{"formula": "AgInS₂", "sg": "R3̄m", "case": "temperature: 300", "xc": "PET-MAD, anharmonic (SCPH), static frequency at 300 K, on a structure that the potential relaxed and DFT didn't", "static frequency of the lowest Γ-point optical phonon at 300 K from SCPH with a machine-learned potential [cm-1]": 59}